{"formula": "BaSb2O6", "sg": "P-31m", "case": "(10-10) surface, ending in half a plane of BaO2 over Sb, from the bulk band edges", "xc": "HSE06", "surface electron affinity [eV]": 2.92}
{"formula": "orthorhombic HfPb2GeO8", "sg": "Cmm2", "xc": "PBEsol", "bulk modulus K [GPa]": 176}
{"formula": "monoclinic CsRbCdZn2O4", "sg": "Cm", "xc": "r2SCAN", "lowest zone-centre optic mode frequency (negative when imaginary) [1/cm]": 38.77, "ε_∞ (isotropic average)": 3.826, "directionally averaged long-wavelength refractive index": 1.956}
{"formula": "monoclinic CaGa2GeO6", "sg": "C2/c", "xc": "r2SCAN", "electron effective mass [m_0]": 0.39}
{"formula": "orthorhombic Sr(AsF6)(BF4)", "sg": "Pnma", "xc": "r2SCAN", "remark": "has imaginary modes", "frequency of the most unstable phonon mode [1/cm]": -39, "highest phonon frequency ω_max [1/cm]": 1146, "highest LO phonon frequency at Γ [1/cm]": 1146}
{"formula": "tetragonal YIr2GaSi", "sg": "P4/nmm", "xc": "PBEsol", "mean atomic volume [Å³ per atom]": 16.9}
{"formula": "tetragonal V4MnRu5", "sg": "P4/mmm", "xc": "r2SCAN", "stiffness coefficient c11 [GPa]": 383, "stiffness coefficient c12 [GPa]": 182, "stiffness coefficient c13 [GPa]": 161, "stiffness coefficient c33 [GPa]": 334, "stiffness coefficient c44 [GPa]": 108, "stiffness coefficient c66 [GPa]": 116}
{"formula": "rhombohedral CoRhO3", "sg": "R3c", "xc": "HSE06", "computed E_g [eV]": 2.51}
{"formula": "MgTi4N2S", "sg": "P-6m2", "xc": "r2SCAN", "stiffness coefficient c11 [GPa]": 270, "stiffness coefficient c12 [GPa]": 69.7, "stiffness coefficient c13 [GPa]": 71.3, "stiffness coefficient c33 [GPa]": 254, "stiffness coefficient c44 [GPa]": 87.3}
{"formula": "orthorhombic LaIrNi", "sg": "Imma", "xc": "MACE-MPA-0 (machine-learned potential)", "lowest zone-centre optic mode frequency (negative when imaginary) [1/cm]": 74.13}
{"formula": "α-YSF", "sg": "P4/nmm", "case": "F on S's site, in the growth that favours it most", "xc": "r2SCAN with HSE06 band edges", "E_form (E_F at midgap) [eV]": -0.49}
{"formula": "theta-Al2O3", "case": "substitutional Si on the Al site next to a vacancy on the Al sublattice", "xc": "HSE06", "remark": "the host may rearrange around Si_Al–v_Al(+2); the host may rearrange around v_Al(+1)", "complex binding energy for Si_{Al}• + V_{Al}• -> (Si_{Al}-V_{Al})•• (energy cost of separating the pair) [eV]": -0.91}
{"formula": "monoclinic Mg2Pd3Sn", "sg": "C2/m", "xc": "r2SCAN+rVV10+SOC", "computed E_g [eV]": 0.00}
{"formula": "tetragonal Cu2MgTiS4", "sg": "I-42m", "case": "substitutional Ni on the Mg site, at the chemical potential limit most favorable to the defect", "xc": "r2SCAN with HSE06 band edges", "E_form (E_F at midgap) [eV]": 0.44}
{"formula": "orthorhombic Ba2Ga6O11", "sg": "Pnnm", "case": "substitutional C on the O site, 8h site at (0.14, 0.95, 0.16)", "xc": "r2SCAN with HSE06 band edges", "remark": "further charges may be stable", "ZPL energy for hole capture by the +1 charge state [eV]": 2.34, "reorganisation energy λ for hole capture by a centre of charge +1 [eV]": 1.65, "mean phonon energy of the q → q + 1 hole-capture transition with q = +1 [meV]": 33, "classical barrier for nonradiative hole capture in charge state +1 [eV]": 0.07}
{"formula": "tetragonal ordered Hf2.5Ti0.5N4", "sg": "I-4", "case": "spin polarisation off", "xc": "r2SCANh", "computed minimum direct energy gap [eV]": 1.52, "D_calc [g/cc]": 11.86}
{"formula": "monoclinic Ti5P2", "sg": "C2/c", "xc": "r2SCAN", "L* (CIELAB colour)": 80, "CIELAB red-green coordinate a*": 0.00, "b* value": 3, "chroma C*": 3}
{"formula": "NdGa3(BO3)4", "sg": "R32", "xc": "r2SCAN", "average Bader volume per Nd atom [Å3]": 16.0, "average Bader volume per Ga atom [Å3]": 6.9, "average Bader volume per B atom [Å3]": 1.4, "average Bader volume per O atom [Å3]": 12.8}
{"formula": "rhombohedral ordered Ga0.5Al0.5N", "sg": "R-3m", "case": "uniaxially strained by +2.4% along [11-20], zero transverse strain", "xc": "GLLB-SC", "computed E_g (direct) [eV]": 4.404}
{"formula": "triclinic MgGaAlSeSTe2", "sg": "P1", "case": "+1.5% biaxial strain parallel to (010)", "xc": "PBEsol", "lowest zone-centre optic mode frequency (negative when imaginary) [1/cm]": 62.75, "ε_∞ (isotropic average)": 7.059, "directionally averaged long-wavelength refractive index": 2.657}
{"formula": "orthorhombic TmCoSn", "sg": "Pnma", "xc": "r2SCAN", "ΔH_f [eV atom⁻¹]": -0.50}
{"formula": "ZrTiO2", "sg": "P-6", "xc": "r2SCAN", "B_0 [GPa]": 216, "shear modulus G [GPa]": 128, "tensile modulus [GPa]": 321}
{"formula": "trigonal Pb5HgSeTe5", "sg": "P3m1", "xc": "TPSSh", "computed E_g [eV]": 1.07}
{"formula": "rhombohedral Ag3TeS3Br", "sg": "R3m", "xc": "r2SCAN+rVV10", "average Bader volume per Ag atom [Å3]": 20.7, "average Bader volume per Te atom [Å3]": 29.4, "average Bader volume per S atom [Å3]": 25.1, "average Bader volume per Br atom [Å3]": 34.0}
{"formula": "monoclinic La2B3C2", "sg": "P2/m", "xc": "r2SCAN", "NN B–C separation [Å]": 1.44, "NN La–C separation [Å]": 2.77}
{"formula": "MnPt3O8", "sg": "R-3m", "case": "sheet, 1 layer", "xc": "r2SCAN+rVV10", "remark": "not the ground state", "cleavage energy [J/m²]": 0.41}
{"formula": "hexagonal Sm3CuSnS7", "sg": "P63", "xc": "r2SCAN", "ordinary index of refraction n_o (E ⊥ c)": 2.675, "index of refraction for c-polarized light": 2.634}
{"formula": "P-6m2 WN(10-10) on top of C2/m BiS2(10-1)", "xc": "r2SCAN+rVV10", "remark": "this method failed a lab check: work of separation", "work of separation W_sep [J/m²]": 0.77}
{"formula": "trigonal BaZnOS", "sg": "P3m1", "xc": "r2SCAN", "K/G": 2.59, "speed of sound (longitudinal) [km s⁻¹]": 4.43, "transverse elastic wave velocity v_t [km s⁻¹]": 2.23, "Debye-averaged speed of sound [km s⁻¹]": 2.51, "characteristic Debye temperature Θ [K]": 269, "κ_ph,min [W/(m·K)]": 0.64}
{"formula": "orthorhombic Sr2Ti3O8", "sg": "Cmmm", "xc": "HSE06", "magnetic moment per atom [Bohr magnetons per atom]": 0.00}
{"formula": "InAlAs2", "sg": "R3m", "case": "Al migration by the vacancy mechanism, charge: 3, path: the easiest", "xc": "r2SCAN+rVV10 on a learned potential's paths", "migration barrier [eV]": 1.74}
{"formula": "orthorhombic Ti3Ga", "sg": "Pmmn", "xc": "r2SCAN", "magnetic moment per atom [Bohr magnetons per atom]": 0.00}